NbIrTiAl in F-43m
functional: r2SCAN
remark: not the ground state
total magnetic moment: 2.94 μB/formula unit

BaCaCu in P21/m
functional: r2SCAN
total magnetic moment: 0.00 μB/formula unit

tetragonal PO2Br in P4_1
functional: r2SCAN+rVV10
total magnetic moment: 0.00 μB/formula unit

cubic Co2CuAl in Fm-3m
functional: PBEsol
remark: another spin order may be lower
total magnetic moment: 1.21 μB/formula unit